Computed values

rhombohedral Ni5W2O12 (space group No. 148) was studied in r²SCAN+U, where its total magnetic moment per atom equals 0.00 Bohr magnetons per atom.
Within r²SCAN+U, Fe2As2O7 (space group P1) is found to have a total magnetic moment per atom of 0.00 Bohr magnetons per atom.